Calculated properties

alpha-TaO(PO₄), temp. 300 K / r2SCAN / median free path (heat carriers) 32 nm / median speed (heat carriers) 3.1 km/s / median lifetime (heat carriers) 11 ps
V₅Pd (space group C2/m, monoclinic), (100)-oriented surface, 8.9 Å thick film / r2SCAN+D3(BJ) (remark: doubtful: it includes the strain energy of another functional's geometry) / surface energy 3.69 J/m2
Y₈AsTe₄S₃ (space group R3̄m, rhombohedral) / r2SCAN+rVV10 / states at Fermi level with spin-orbit coupling 0.27 per eV per atom
CrMnP (space group P6̄2m, hexagonal) / r2SCAN / interband ε2 (3 eV) 13 / interband ε2 (5 eV) 8.4
C₄H₄CuN₃O₃ (space group Pnma, orthorhombic) / r2SCAN+rVV10 / net magnetic moment 0.00 μB/atom
Ge₄Sn₂SiC (space group Pm, monoclinic) / LDA / volume 21.5 Å³/atom
BaCu4VO(PO4)4 (space group P4212) / r2SCAN+U+rVV10 / density 4.31 g/cm³ / energy above competing phases -25 meV/atom
C₂₄H₁₀N₂Na₂O₁₈Zn₄ (space group C2/m, monoclinic) / r2SCAN+rVV10 / energy above hull 176 meV/atom / cohesive energy 5.40 eV/atom / density 2.37 g/cm³